Simulation summary

Crystal	Symmetry	Theory	Remark	Result
NbMoSi (niobium molybdenum silicide)	P-62m, #189	DFT (PBEsol)	-	volume of the conventional unit cell (Z = 3) 136.0 Å³; volume per atom 15.12 Å³
beta-FeSe	P4/nmm	rVV10	doubtful: the cells may be in different spin or electronic states, so their differences needn't come from the stated change	unit cell volume (Z = 2) 75.20 Å³; volume per atom 18.80 Å³
UPtGe	P-62m	DFT (r2SCAN)	doubtful	unit-cell volume 182.3 Å³; number of atoms in the cell 9
HfTa3Sb4	R3	DFT (r2SCAN)	-	unit cell volume (hexagonal axes) 488.3 Å³; number of formula units Z 3